Computed values

## ScInS2 (#166)
r2SCAN0 results
unit cell volume (hexagonal axes): 272.7 Å³
number of formula units Z: 3
volume per atom: 22.73 Å³

## Tb4IrIn (#216)
DFT-r2SCAN results
unit cell volume (96 atoms): 2550 Å³